{"formula": "SrNa4Si2Te6", "sg": "C2, #5", "xc": "HSE06", "calculated band-gap energy [eV]": 2.66}
{"formula": "Ca2ScO3Cl", "sg": "P4/nmm", "xc": "HSE06", "calculated band-gap energy [eV]": 5.36}
{"formula": "Ru3UCs2O12", "sg": "R-3m, #166", "xc": "HSE06", "calculated band-gap energy [eV]": 0.09}
{"formula": "CuAu2Sb", "sg": "P4/mmm, #123", "xc": "HSE06", "calculated band-gap energy [eV]": 0.00}